DFT results

At the r2SCAN meta-GGA level, orthorhombic Sc12Ni5In (space group Immm) shows an E_hull of 0.0 meV atom⁻¹, an E_coh of 4.48 eV per atom, a N(E_F) of 0.93 per eV per atom, a Sommerfeld constant without mass enhancement of 39.4 mJ/(mol K²) and a crystallographic density D_x of 4.44 g cm⁻³.